TaWO5 [C2/c] / r²SCAN+U / total spin moment per formula unit 0.00 μB
A15 V3Ge / MS2 / total spin moment per formula unit 0.49 μB
GdSi (gadolinium monosilicide) [Pnma] / r²SCANh (remark: in its own antiferromagnetic order) / total spin moment per formula unit 0.00 μB
Na2H4NiSe2O10 [P-1] / PBEsol (remark: other calculations of this phase find no net moment) / total spin moment per formula unit 2.00 μB
rock-salt manganese telluride [Fm-3m] / r²SCAN+rVV10 / total spin moment per formula unit 0.00 μB
NbS4 [P-1] / HSEsol / total spin moment per formula unit 0.00 μB
BaVSe3 [Pm-3m] / PBEsol (remark: another spin order may be lower) / total spin moment per formula unit 1.04 μB
Pd4Cu5Sb [P-1] / r2SCAN / total spin moment per formula unit 0.00 μB
christelite (Cu2Zn3(SO4)2(OH)6·4H2O) / r2SCAN / total spin moment per formula unit 0.00 μB
PtCo2CuAl4 [I4/mmm] / r2SCAN (remark: another spin order may be lower) / total spin moment per formula unit 2.28 μB
NaAuSe [I4/mmm] / r²SCAN+rVV10 / total spin moment per formula unit 0.00 μB
Rb2KInF6 [R3] / r2SCAN / total spin moment per formula unit 0.00 μB
TbOBr [R-3m] / rev-vdW-DF2 (remark: 4f moments left out) / total spin moment per formula unit 0.00 μB
LiV2Cl5 [C2221] / r²SCAN+U / total spin moment per formula unit 0.00 μB
Zr2CrMnCo2 [Cmcm] / WC (remark: doubtful; another spin order may be lower) / total spin moment per formula unit 0.74 μB
KCrH3 [Pm-3m] / r2SCAN / total spin moment per formula unit 4.0 μB
PbFe2O4·H2O [Cm] / r²SCAN+rVV10 / total spin moment per formula unit 0.00 μB
YMgPd [P-62m] / r2SCAN / total spin moment per formula unit 0.00 μB
Sr6Pb2O [Fm-3m] / r2SCAN / total spin moment per formula unit 0.00 μB
Mo2CoNi [I4/mmm] / SCAN+rVV10 (remark: another spin order may be lower) / total spin moment per formula unit 0.98 μB
Ti2MnFe9N3 [P-3m1] / LDA (remark: another spin order may be lower) / total spin moment per formula unit 6.48 μB
Sr16Sc15InO40 [Cm] / r2SCAN / total spin moment per formula unit 0.00 μB
MnSTe [P-6m2] / vdW-DF-C09 (remark: another spin order may be lower) / total spin moment per formula unit 1.19 μB
CsBaSb [P4/nmm] / r2SCAN / total spin moment per formula unit 0.00 μB